Simulation summary

r2SCAN+rVV10 predicts that AlPO4 glass (remark: a learned potential made the glass) has a constant-volume specific heat (harmonic approximation, 100 K) of 0.267 kJ/(kg K), a constant-volume specific heat (harmonic approximation, 150 K) of 0.417 kJ/(kg K), a constant-volume specific heat (harmonic approximation, 200 K) of 0.546 kJ/(kg K), a constant-volume specific heat (harmonic approximation, 250 K) of 0.653 kJ/(kg K), a constant-volume specific heat (harmonic approximation, 300 K) of 0.742 kJ/(kg K) and a constant-volume specific heat (harmonic approximation, 400 K) of 0.876 kJ/(kg K).
r²SCAN predicts that the HfOs/SiGe(001) contact has an energy per unit interface area of 1.16 J/m².
r²SCAN predicts that the (110) facet of C15 YFe2 (#227) (top layer a half layer of Fe, then YFe) has a surface energy per unit area of 1.55 J/m².
r2SCAN+rVV10 predicts that RaSr3Cl8 (#139) has a closest Sr–Cl contact distance of 3.03 Å and a closest Ra–Cl contact distance of 3.17 Å.
r2SCAN with HSE06 band edges predicts that Ga replacing Sn in Ba3Sn2 (#96) (in the growth that favours it most) has an E_f(q = +1, E_F = E_VBM) of 0.44 eV, an E_f(q = 0, E_F = E_VBM) of 0.72 eV and an E_f(q = -1, E_F = E_VBM) of 1.17 eV.
HSE gives Zr replacing Nd in PbFCl-type neodymium oxychloride (remark: 4f levels left out) a transition level ε(+1/0) measured from the VBM of 4.45 eV, a transition level ε(+1/0) measured down from the CBM of 1.61 eV, a transition level ε(0/−1) measured from the VBM of 6.04 eV and a transition level ε(0/−1) measured down from the CBM of 0.03 eV.
r²SCAN gives SrPtIn5 (P4/mmm) a DOS at E_F with SOC of 0.33 per eV per atom.
r²SCAN gives Mg2RhZn (Cmcm) an interband ε_2 at 0.5 eV of 47, an interband ε_2 at 0.75 eV of 40, an interband ε_2 at 1 eV of 28, an interband ε_2 at 1.25 eV of 22, an interband ε_2 at 1.5 eV of 17 and an interband ε_2 at 2 eV of 17.
r2SCAN+rVV10 shifted to the HSE06 gap predicts that C4H6Ag2Mo4N6O13 (P-1) has a theoretical blueshift of the absorption onset from the bandgap of 0.47 eV, a threshold energy for direct absorption of 10 per micrometer of 4.27 eV, a 589 nm absorption coefficient due to k-conserving transitions of 0.00 per μm and an ideal solar conversion efficiency of a 0.5 micron thick PV cell without phonon-assisted absorption of 4.3 %.
r²SCAN gives ZrCrB4 (#65) a principal EFG component V_zz at the Zr site of -2.37 ×10²¹ V/m², a Zr quadrupolar asymmetry parameter η_Q of 0.38, a modulus of the zirconium nuclear quadrupole coupling e²Qq/h of 10.1 MHz, a frequency of the uppermost Zr NQR line of 2.94 MHz, a principal EFG component V_zz at the Cr site of 1.82 ×10²¹ V/m² and a Cr quadrupolar asymmetry parameter η_Q of 0.64.
HSE predicts that GaV3O9 (#15) has a theoretical smallest valence-to-conduction band separation at the same k-point of 3.99 eV and a theoretical E_g (with SOC) of 3.95 eV.
G₀W₀@r2SCAN gives CaPt2Zn4 (#136) a G0W0 electron lifetime at 2 eV of 8.9 fs, an electron IMFP at 2 eV (G0W0) of 4.7 nm, an electron IMFP at 5 eV (G0W0) of 0.9 nm, a τ_h at 2 eV (G₀W₀) of 10.5 fs and a hole IMFP at 2 eV (G0W0) of 4.1 nm.